First-principles data

- tetragonal Mn3FeCo2 in P4/mmm, no. 123: MACE-MPA-0 (machine-learned potential) lowest zone-centre optic mode frequency (negative when imaginary) 138.5 cm-1
- tetragonal Zr2GaBi3 in P-4m2, no. 115: r²SCAN lowest zone-centre optic mode frequency (negative when imaginary) 60.85 cm-1
- rhombohedral AuSn2Sb in R-3m, no. 166, +2% biaxial strain in the (0001) plane: PBEsol lowest zone-centre optic mode frequency (negative when imaginary) 69.83 cm-1
- InGa3Sb4 in Cm: PET-OMat-S (machine-learned potential) lowest zone-centre optic mode frequency (negative when imaginary) 34.20 cm-1
- orthorhombic Au2ZnSiS4 in Pmn2_1, no. 31, -3.6% biaxial strain in the (001) plane, other dimensions held: r²SCAN lowest zone-centre optic mode frequency (negative when imaginary) -36.05 cm-1
- orthorhombic Ir3PtAl4 in Pmmm, no. 47: HSE06 lowest zone-centre optic mode frequency (negative when imaginary) 89.02 cm-1
- cubic lead indium niobate (Pb2InNbO6) in Fm-3m, no. 225: r²SCAN lowest zone-centre optic mode frequency (negative when imaginary) -175.1 cm-1, average high-frequency dielectric constant 6.162, isotropically averaged refractive index n(λ → ∞) 2.482, linear birefringence (e-ray index minus o-ray index) 0.000
- hexagonal Ti2AlN in P6_3/mmc, no. 194, -1% biaxial strain in the (0001) plane: r²SCAN lowest zone-centre optic mode frequency (negative when imaginary) 108.7 cm-1
- orthorhombic HfSn3O8 in Pmmm, no. 47: PBEsol lowest zone-centre optic mode frequency (negative when imaginary) 68.19 cm-1, Tr(κ_L)/3 at 300 K 26.68 W/mK, isotropic average of the lattice thermal conductivity tensor at 300 K in the absence of isotopic disorder 27.45 W/mK
- rhombohedral Sc3C2 in R-3m, no. 166, on the lattice of Sc3N2: PBEsol lowest zone-centre optic mode frequency (negative when imaginary) 142.8 cm-1
- cubic ZrAgGa in F-43m, no. 216: PET-OMat-S (machine-learned potential) lowest zone-centre optic mode frequency (negative when imaginary) 160.5 cm-1
- monoclinic AgCdScSe3 in Cm, no. 8: r²SCAN lowest zone-centre optic mode frequency (negative when imaginary) 30.25 cm-1
- Al5PAs4 in Imm2: GFN1-xTB (tight binding) lowest zone-centre optic mode frequency (negative when imaginary) 57.23 cm-1
- cubic NbAgCu4 in F-43m, no. 216: HSE06 lowest zone-centre optic mode frequency (negative when imaginary) 92.71 cm-1
- tetragonal ordered Mg0.5Zn0.5Te in I-42d, no. 122, -1% biaxial strain in the (110) plane: HSEsol+SOC lowest zone-centre optic mode frequency (negative when imaginary) 53.96 cm-1
- orthorhombic Nb5Cr in Cmmm, no. 65: PET-OMat-S (machine-learned potential) lowest zone-centre optic mode frequency (negative when imaginary) 118.2 cm-1